Calculated properties

r2SCAN meta-GGA predicts that tetragonal Au4Zn (I4/m, #87) has a cell volume V of 168.6 Å³ and a number of formula units Z of 2.

r²SCAN+rVV10 gives orthorhombic Bi3GaO6 (Cmc2_1, #36) a cell volume V of 608.4 Å³ and a number of formula units Z of 4.